Computed values

formula, space group, theory, result
Cu₂Fe₃TiP₆O₂₄, #1, r2SCAN+U, electric field gradient Vzz at Ti -3.61 ×10²¹ V/m²; asymmetry parameter η of the Ti EFG tensor 0.53; abs(CQ) for Ti 21.5 MHz; highest nuclear quadrupole resonance frequency of titanium 4.48 MHz
Rb2SeS3, C2/c, r2SCAN+rVV10, electric field gradient Vzz at Rb -1.28 ×10²¹ V/m²; asymmetry parameter η of the Rb EFG tensor 0.74; abs(CQ) for Rb 4.13 MHz; highest nuclear quadrupole resonance frequency of rubidium 2.25 MHz; electric field gradient Vzz at Se -67.4 ×10²¹ V/m²; asymmetry parameter η of the Se EFG tensor 0.26
RaUP₂O₈, #15, r2SCAN+U, electric field gradient Vzz at Ra -20.0 ×10²¹ V/m²; asymmetry parameter η of the Ra EFG tensor 0.59; electric field gradient Vzz at P -0.88 ×10²¹ V/m²; asymmetry parameter η of the P EFG tensor 0.50
La3OS2, P-3m1, r2SCAN, electric field gradient Vzz at O -0.65 ×10²¹ V/m²; asymmetry parameter η of the O EFG tensor 0.00; abs(CQ) for O 0.404 MHz; highest nuclear quadrupole resonance frequency of oxygen 0.121 MHz; electric field gradient Vzz at S 0.86 ×10²¹ V/m²; asymmetry parameter η of the S EFG tensor 0.00
BaSrHfSnO6, F-43m, r2SCAN, electric field gradient Vzz at Ba 0.00 ×10²¹ V/m²; electric field gradient Vzz at Sr 0.00 ×10²¹ V/m²; electric field gradient Vzz at Hf 0.00 ×10²¹ V/m²; electric field gradient Vzz at Sn 0.00 ×10²¹ V/m²; electric field gradient Vzz at O 4.53 ×10²¹ V/m²; asymmetry parameter η of the O EFG tensor 0.32
Gd7YO12, I212121, r2SCAN, electric field gradient Vzz at Y -5.53 ×10²¹ V/m²; asymmetry parameter η of the Y EFG tensor 0.27
MoSnIn₂O₈, #65, r2SCAN, electric field gradient Vzz at Mo 8.77 ×10²¹ V/m²; asymmetry parameter η of the Mo EFG tensor 0.40; abs(CQ) for Mo 4.67 MHz; highest nuclear quadrupole resonance frequency of molybdenum 1.36 MHz
InPd₆Fe, #123, r2SCAN, electric field gradient Vzz at Fe -0.19 ×10²¹ V/m²; asymmetry parameter η of the Fe EFG tensor 0.00; electric field gradient Vzz at In 0.67 ×10²¹ V/m²; asymmetry parameter η of the In EFG tensor 0.00; abs(CQ) for In 12.6 MHz; highest nuclear quadrupole resonance frequency of indium 2.10 MHz
AlCoFe₁₄, #65, r2SCAN, electric field gradient Vzz at Co 3.68 ×10²¹ V/m²; asymmetry parameter η of the Co EFG tensor 0.25; abs(CQ) for Co 37.4 MHz; highest nuclear quadrupole resonance frequency of cobalt 7.96 MHz; electric field gradient Vzz at Al 0.58 ×10²¹ V/m²; asymmetry parameter η of the Al EFG tensor 0.59
V₄C₂PS, #187, r2SCAN, electric field gradient Vzz at C 0.47 ×10²¹ V/m²; asymmetry parameter η of the C EFG tensor 0.00; electric field gradient Vzz at P -3.24 ×10²¹ V/m²; asymmetry parameter η of the P EFG tensor 0.00; electric field gradient Vzz at S 1.97 ×10²¹ V/m²; asymmetry parameter η of the S EFG tensor 0.00
ZrAc₂N₂S₂, #139, r2SCAN, electric field gradient Vzz at Ac -1.20 ×10²¹ V/m²; asymmetry parameter η of the Ac EFG tensor 0.00; electric field gradient Vzz at Zr 24.9 ×10²¹ V/m²; asymmetry parameter η of the Zr EFG tensor 0.00; abs(CQ) for Zr 106 MHz; highest nuclear quadrupole resonance frequency of zirconium 31.8 MHz
Sr₃TeSe₂, #164, r2SCAN+rVV10, electric field gradient Vzz at Te 4.92 ×10²¹ V/m²; asymmetry parameter η of the Te EFG tensor 0.00; electric field gradient Vzz at Se -1.37 ×10²¹ V/m²; asymmetry parameter η of the Se EFG tensor 0.00
K₂CsBP₂, #15, r2SCAN+rVV10, electric field gradient Vzz at P -1.90 ×10²¹ V/m²; asymmetry parameter η of the P EFG tensor 0.37
MnTi₂Si₂, #127, r2SCAN, electric field gradient Vzz at Ti -1.17 ×10²¹ V/m²; asymmetry parameter η of the Ti EFG tensor 0.48; abs(CQ) for Ti 7.00 MHz; highest nuclear quadrupole resonance frequency of titanium 1.46 MHz; electric field gradient Vzz at Mn 0.30 ×10²¹ V/m²; asymmetry parameter η of the Mn EFG tensor 0.00
GaPd₂Ba₅, #140, r2SCAN, electric field gradient Vzz at Pd -6.78 ×10²¹ V/m²; asymmetry parameter η of the Pd EFG tensor 0.32; abs(CQ) for Pd 108 MHz; highest nuclear quadrupole resonance frequency of palladium 31.8 MHz; electric field gradient Vzz at Ga -1.06 ×10²¹ V/m²; asymmetry parameter η of the Ga EFG tensor 0.00
LiGdO2, Pnma, r2SCAN, electric field gradient Vzz at Li -0.26 ×10²¹ V/m²; asymmetry parameter η of the Li EFG tensor 0.08; abs(CQ) for Li 0.255 MHz; highest nuclear quadrupole resonance frequency of lithium 0.128 MHz; electric field gradient Vzz at Gd 7.54 ×10²¹ V/m²; asymmetry parameter η of the Gd EFG tensor 0.70